Within r2SCAN, Zr₃Ru₁₂AlC₄ in Cmmm, No. 65 is found to have a volume of the unit cell of 1065 Å³, a number of formula units Z of 4 and a volume per atom of 13.31 Å³. Within r2SCAN+U, Tl₃CaNi₂F₉ in P3̄m1, No. 164 is found to have a volume of the unit cell of 222.2 Å³ and a number of formula units Z of 1. La₆Zn₅Sb in Cmmm, No. 65 was studied in r2SCAN, where its volume of the unit cell equals 656.9 Å³ and its number of formula units Z equals 2. MgGeTeO₆ in P312, No. 149 was studied in r2SCAN+rVV10, where its volume of the unit cell (9 atoms) equals 96.21 Å³. Within PET-OMAD-S (machine-learned potential), SrLuAgSe₃ in Cmcm, No. 63 is found to have a volume of the unit cell (24 atoms) of 579.6 Å³. Within HSE06, Li₂WO₄(IV) is found to have a volume of the unit cell of 290.1 Å³, a number of atoms in the cell of 28 and a volume per atom of 10.36 Å³. Within SCAN+rVV10, CoBiO₃ in Pm3̄m, No. 221 is found to have a volume of the unit cell (5 atoms) of 52.98 Å³. Within PBEsol, KRuO3 in R-3 is found to have a volume of the unit cell (hexagonal axes, 30 atoms) of 432.1 Å³. Within r2SCAN+rVV10, MnPdSb₆ in Pn3̄, No. 201 is found to have a volume of the unit cell of 834.9 Å³ and a number of atoms in the cell of 32. Within r2SCAN, rock-salt TaC in Fm3̄m, No. 225 is found to have a volume of the unit cell (Z = 4) of 88.88 Å³. Ti₄Al₂CN in P3̄m1, No. 164 was studied in PBE, where its volume of the unit cell (8 atoms) equals 108.9 Å³ and its volume per atom equals 13.62 Å³. Sr₂CaRuO₆ in I4/m, No. 87 was studied in mBEEF, where its volume of the unit cell (20 atoms) equals 277.2 Å³.